Simulation summary

Within EAM (force field), MgPd3 (Pmmn) is found to have a unit-cell volume of 129.7 Å³ and a number of atoms in the cell of 8.
ZnPt2In (Pmm2) was studied in rMS-RPBEl, where its unit-cell volume equals 63.89 Å³ and its number of formula units Z equals 1.